Q: What does DFT (r2SCAN) give for LiZnPS4 in I-4?
A: The vibrational entropy S_vib at T = 50 K is 18.9 J/(mol K), the vibrational entropy S_vib at T = 100 K is 56.7 J/(mol K), the vibrational entropy S_vib at T = 200 K is 126.7 J/(mol K), the vibrational entropy S_vib at T = 298 K is 181.3 J/(mol K), the vibrational entropy S_vib at T = 600 K is 292.6 J/(mol K) and the vibrational entropy S_vib at T = 1000 K is 379.4 J/(mol K).

Task: estimate the DFT (r2SCAN) result for ZrMn2Al5 in I4/mmm.
Answer: formation energy relative to the convex hull 0.0 meV per atom, cohesive energy (E_coh) 4.19 eV per atom, Fermi-level density of states 0.32 per eV per atom, unrenormalized Sommerfeld coefficient γ_0 6.00 mJ/(mol K²) and theoretical density 4.55 g/cm^3

Q: What does DFT (r2SCAN) give for Pt5Ga in Cmmm?
A: The formation energy relative to the convex hull is 21 meV per atom, the cohesive energy (E_coh) is 5.51 eV per atom, the Fermi-level density of states is 0.88 per eV per atom, the unrenormalized Sommerfeld coefficient γ_0 is 12.42 mJ/(mol K²), the theoretical density is 19.21 g/cm^3 and the formation enthalpy with spin-orbit coupling is -0.275 eV per atom.

Q: What does DFT (r2SCAN) give for Y6InP2Se3 in C2/m?
A: The formation energy relative to the convex hull is 57 meV per atom, the cohesive energy (E_coh) is 5.21 eV per atom, the Fermi-level density of states is 0.30 per eV per atom, the unrenormalized Sommerfeld coefficient γ_0 is 8.4 mJ/(mol K²) and the theoretical density is 5.31 g/cm^3.

Task: estimate the DFT-PBEsol result for Bi2S3 in R-3c.
Answer: frequency of the lowest Γ-point optical mode (negative values denote imaginary frequencies) 44.86 cm-1, average linear CTE at 300 K 8.481 10⁻⁶/K, average Grüneisen parameter at 300 K 0.954, isobaric heat capacity at 300 K 119.80 J/(mol K) and entropy at 298.15 K 204.25 J/(mol K)
When Bi2S3 (Pnma) is measured, the heat capacity is 128.53 J/(mol K). When Bi2S3 (bismuthinite, Pnma) is measured, the standard entropy is 200.4 J/(mol K) (298 K).

Task: estimate the DFT (r2SCAN) result for Ca3Pd5In6 in Pmmn.
Answer: formation energy relative to the convex hull 24 meV per atom, cohesive energy (E_coh) 3.63 eV per atom, Fermi-level density of states 0.49 per eV per atom, unrenormalized Sommerfeld coefficient γ_0 16.2 mJ/(mol K²) and theoretical density 7.41 g/cm^3

Q: What does r2SCAN+rVV10 give for Ge2SbSe3 in P2_1/m?
A: The formation energy relative to the convex hull is 93 meV per atom, the cohesive energy (E_coh) is 3.32 eV per atom, the Fermi-level density of states is 0.22 per eV per atom, the unrenormalized Sommerfeld coefficient γ_0 is 3.06 mJ/(mol K²), the theoretical density is 5.38 g/cm^3 and the formation enthalpy with spin-orbit coupling is -0.147 eV per atom.

Task: estimate the PBEsol+DMFT result for RuIrCo in P3m1 (under 8 GPa pressure).
Answer: Sommerfeld coefficient 17.709 mJ/(mol K²)